Simulation summary

Within DFT (r2SCAN), cubic Sc₁₂Cu₆Ga [Im-3] is found to have a density of states at the Fermi level of 0.48 per eV per atom.

Within r²SCAN+rVV10, hexagonal La₅Sb₃ [P6₃/mcm] is found to have a density of states at the Fermi level of 0.81 per eV per atom.

Within r²SCAN+rVV10, trigonal BiGaSe [P3m1] is found to have a density of states at the Fermi level of 0.16 per eV per atom.

Within DFT (r2SCAN), trigonal ZrNb₃Zn₈ [P3m1] is found to have a density of states at the Fermi level of 0.47 per eV per atom.

Within DFT (r2SCAN), orthorhombic CaMg₁₄Ga [Amm2] is found to have a density of states at the Fermi level of 0.43 per eV per atom.

hexagonal PdCrS₂ [P6₃/mmc] was studied in DFT (r2SCAN), where its density of states at the Fermi level equals 0.48 per eV per atom.

orthorhombic Sr₃YMn₂O₈ [Amm2] was studied in r²SCAN+U, where its density of states at the Fermi level equals 0.052 per eV per atom.

hexagonal Sc₃PtAuIn₃ [P-6] was studied in DFT (r2SCAN), where its density of states at the Fermi level equals 0.53 per eV per atom.

Within DFT (r2SCAN), rhombohedral ScTi₂Zn₉ [R-3m] is found to have a density of states at the Fermi level of 0.33 per eV per atom.

rhombohedral Sc₄Ru₂ZnSn [R-3m] was studied in DFT (r2SCAN), where its density of states at the Fermi level equals 0.45 per eV per atom.

Pt8Ge2B [C2/m] was studied in DFT (r2SCAN), where its density of states at the Fermi level equals 0.35 per eV per atom.

Within DFT (r2SCAN), rhombohedral YNi₂CuGa₄ [R-3m] is found to have a density of states at the Fermi level of 0.43 per eV per atom.